I4/mcm CuAl2(211) on Cmcm SnSe(010) was studied in r2SCAN+rVV10, where its shortest interatomic distance across the interface equals 2.56 Å and its interfacial dipole shift equals 0.35 eV.
Mg$_2$CdY$_3$Cu$_3$ [Amm2] (-2.25% (001) biaxial strain) was studied in hybrid DFT (HSE06), where its calculated energy gap equals 0.00 eV.
Within DFT (r2SCAN), Mn$_{17}$Si$_2$C$_4$ [P2$_1$/m] is found to have a largest spin magnetic moment in an atom-centered sphere of 3.85 μ_B.
Bi$_3$ScS$_6$ [R$\bar{3}$] was studied in r2SCAN+rVV10, where its EFG tensor eigenvalue V$_{zz}$ for Bi equals 9.77 ×10²¹ V/m², its asymmetry parameter of the electric field gradient at Bi equals 0.40, its modulus of the bismuth nuclear quadrupole coupling e²Qq/h equals 99.6 MHz and its highest Bi NQR frequency equals 16.4 MHz.
Within r2SCAN+rVV10, CsLaCdTe$_3$ [Cmcm] (T/K = 300) is found to have a phonon frequency below which 50% of the heat is carried for a grain size of 100 nm of 32 cm⁻¹ and a phonon frequency below which 90% of the heat is carried for a grain size of 100 nm of 98 cm⁻¹.
The Be–Y complex (BeAl–YAl) in AlN was studied in hybrid DFT (HSE06), where its acceptor level (-1/0) above E$_v$ equals 1.13 eV and its acceptor level (-1/0) below E$_c$ equals 4.47 eV.
Within DFT (r2SCAN), Mn$_3$Se$_2$S$_2$ [P$\bar{1}$] is found to have a single-crystal elastic constant C44 of 28.2 GPa, a single-crystal elastic constant C55 of 24.5 GPa, a single-crystal elastic constant C66 of 30.0 GPa, a single-crystal elastic constant C14 of -4.3 GPa, a single-crystal elastic constant C15 of 13.7 GPa and a single-crystal elastic constant C16 of -13.5 GPa.
La$_3$Ru$_2$Si$_4$ [C2/m] was studied in DFT (r2SCAN), where its perceptual lightness L* equals 73, its CIE 1976 a* coordinate equals 1, its CIE b* equals 1 and its C* equals 2.
Cu$_2$SbS [P$\bar{3}$m1] was studied in DFT (r2SCAN), where its mean atomic volume equals 19.3 Å^3/atom.
Within DFT (r2SCAN), the (110) surface of ZnBeSe2 [Pm] is found to have an E$_{surf}$ of 0.39 J m-2.
LiCa3Si2N5 [C2/c] was studied in DFT (r2SCAN), where its electron effective mass at 20° from the a axis equals 0.65 m_e, its electron mass 5° off the [101] direction equals 0.84 m_e and its electron effective mass m$_e$* along the b direction equals 7.5 m_e.
ZrAl$_2$ [P6/mmm] (ε_[1$\bar{1}$00] = -4.5%, uniaxial) was studied in AM05, where its mean atomic volume equals 17.3 Å^3/atom.